First-principles data

tetragonal Ag2GaAlTe4 (#82), gallium-on-silver antisite, site 2a at 0 0 0 / r2SCAN+rVV10 with HSE06 band edges (remark: further charges may be stable) / emission linewidth at room temperature for electron capture by the +2 charge state 0.28 eV